Computed values

compound  symmetry  method  volume per atom [A^3/atom]
Ti3Mo2C3N2  P63/mmc  r2SCAN meta-GGA  10